DFT results

With rVV10, we obtain for rhombohedral V2CAs2 (space group R-3m, rhombohedral) a volume of the unit cell (hexagonal axes, 15 atoms) of 229.7 Å³ and a volume per atom of 15.31 Å³. Calculations on orthorhombic ScPtAu7 (space group Imm2, orthorhombic) with HSE06 yield a unit-cell volume (18 atoms) of 314.0 Å³. Calculations on trigonal Ti4W2CN (space group P-3m1, trigonal) with SevenNet-0 (machine-learned potential) yield a conventional cell volume (8 atoms) of 106.5 Å³. Calculations on orthorhombic aluminum(III) oxide (Al2O3) (space group Pbcn, orthorhombic) with SevenNet-0 (machine-learned potential) yield a cell volume V (20 atoms) of 171.4 Å³. Calculations on cubic Hf2Co3IrIn2 (space group Pn-3m, cubic) with r²SCAN yield a unit cell volume of 254.1 Å³ and a number of atoms in the cell of 16. With vdW-DF3-opt1, we obtain for TaPt2Al (space group P4/mmm) a conventional cell volume (Z = 1) of 60.68 Å³. With r²SCAN, we obtain for Li5Ir2Sn (space group Pn-3m) a volume of the unit cell of 230.7 Å³ and a number of formula units Z of 2. With LAK, we obtain for tetragonal ZrHf2Mo (space group P4/mmm, tetragonal) a conventional cell volume of 86.83 Å³ and a number of atoms in the cell of 4.